We ran r²SCAN and r²SCAN+rVV10 on tungsten telluride (WTe2) (space group P-6m2, no. 187) and found that its refractive index for light polarized perpendicular to the c axis is 4.119 and its refractive index for light polarized along the c axis is 2.583.
Measurements on Al2CO (hexagonal, P63mc) find a refractive index of 2.11 (at 589 nm, in the basal plane) and a refractive index of 2.16 (at 589 nm, along c). We ran r²SCAN on aluminum monoxycarbide (Al2CO) (space group Pna21, no. 33) and found that its n (E ∥ a) is 2.204, its refractive index for light polarized along the b axis is 2.200 and its refractive index for light polarized along the c axis is 2.254.
We ran r²SCAN on Ga5P3Te2S (space group Pmm2, no. 25) and found that its n (E ∥ a) is 3.041, its refractive index for light polarized along the b axis is 3.044 and its refractive index for light polarized along the c axis is 2.985.
We ran r²SCAN on Ga3O3(AsO4) (space group R3m, no. 160) and found that its refractive index for light polarized perpendicular to the c axis is 1.864 and its refractive index for light polarized along the c axis is 1.855.